Calculated properties

| formula | space group | method | volume of the unit cell (28 atoms) [Å³] |
|---|---|---|---|
| La3BiSe3 | C2/m, #12 | GAM | 1094 |